Simulation summary

Q: What does DFT-r2SCAN give for beta-NiZn (Pm-3m)?
A: The shortest Ni–Zn distance is 2.47 Å.

Task: estimate the DFT-r2SCAN result for the (101) surface of Mo5SiB2 (I4/mcm) (ending in half a plane of Si over Mo).
Answer: azimuthally averaged tensile surface stress 2.6 N/m